Compound, Symmetry, Functional, r.m.s. amplitude of vibration of sulfur parallel to the a axis at 298 K [Å], rms vibrational amplitude of S in the b direction at 298 K [Å], 298 K rms displacement ⟨u_c²⟩^(1/2) of sulfur atoms [Å]
Cu2CdSiTe2S2, C2, r²SCAN, 0.096, 0.103, 0.101